{"compound": "cubic CeNiF6", "space_group": "Fm-3m, cubic", "method": "r2SCAN+U", "total spin moment [μB per formula unit]": 2.0}
{"compound": "rhombohedral Sc4IrCoPt2", "space_group": "R-3m, rhombohedral", "method": "vdW-DF2", "remark": "another spin order may be lower", "total magnetic moment [μB per formula unit]": 0.67}
{"compound": "tetragonal CdMn2O4", "space_group": "I41/a, tetragonal", "method": "DFT-PBEsol", "remark": "not the ground state", "magnetic moment [μB per formula unit]": 8.00}
{"compound": "tetragonal NbNiRh2", "space_group": "P4/mmm, tetragonal", "method": "DFT-r2SCAN", "magnetic moment [μB/formula unit]": 0.67}